Simulation summary

Formula; Space group; Functional; Result
trigonal B6NP5; P3m1; PET-MAD-S 1.6 (machine-learned potential); cell volume (12 atoms) 129.4 Å³
NaZnBiSb; I4/mmm; DFT (PBEsol); "cell volume 424.0 Å³; number of formula units Z 4; volume per atom 26.50 Å³"
cotunnite lead chloride; -; r2SCAN meta-GGA; "cell volume 325.6 Å³; number of formula units Z 4; volume per atom 27.13 Å³"
rhombohedral Y3Zr7Pt7Au3Pb7Sn3; R3m; r²SCAN+rVV10; "cell volume (hexagonal axes) 2071 Å³; number of atoms in the cell 90"